Calculated properties

[DFT (PBEsol)] cubic perovskite KMnF3 [Pm-3m, No. 221]: cell volume V (5 atoms) = 72.25 Å³, volume per atom = 14.45 Å³
[SevenNet-0 (machine-learned potential)] Y2TiIrSi2 [P-4m2]: cell volume V = 117.0 Å³, number of atoms in the cell = 6
[DFT (PBE)] GeSiCSn [Pmm2]: cell volume V = 76.38 Å³, number of formula units Z = 1
[DFT (PBEsol)] AgCu3In3 [I4mm, No. 107]: cell volume V = 237.4 Å³, number of atoms in the cell = 14
[LAK] Ir3Te5Se [Cm]: cell volume V (18 atoms) = 441.7 Å³, volume per atom = 24.54 Å³
[PET-OMat-S (machine-learned potential)] TiCoGe [Pnma, No. 62]: cell volume V (12 atoms) = 166.6 Å³
[DFT (r2SCAN)] Nb3Ni [Pm-3n, No. 223]: cell volume V = 130.3 Å³, number of atoms in the cell = 8
[DFT (r2SCAN)] KSbS2 [C2/c, No. 15]: cell volume V = 477.9 Å³, number of formula units Z = 4
[DFT (PBEsol)] B1 YAs: cell volume V (8 atoms) = 190.0 Å³
[DFT (PBE)] SrBaF4 [P4/mmm]: cell volume V = 112.2 Å³, number of formula units Z = 1, volume per atom = 18.70 Å³
[DFT (r2SCAN)] Ca5Bi2O2 [P4/mmm, No. 123]: cell volume V = 217.8 Å³, number of atoms in the cell = 9, volume per atom = 24.20 Å³
[PET-MAD-S 1.6 (machine-learned potential)] TaW2C2 [C2/m, No. 12]: cell volume V (Z = 2) = 119.1 Å³
[DFT (PBEsol)] Zn5CdS2Se4 [P1, No. 1]: cell volume V (12 atoms) = 265.6 Å³
[SCAN] Cs2In2(Te4O10)(TeO3)2 [P-1, No. 2]: cell volume V = 472.9 Å³, number of atoms in the cell = 26
[DFT (LDA)] Hf2Si [I4/mcm, No. 140]: cell volume V = 213.1 Å³, number of formula units Z = 4
[DFT (PBE)] Ti2OsPd [Fm-3m]: cell volume V = 245.4 Å³, number of formula units Z = 4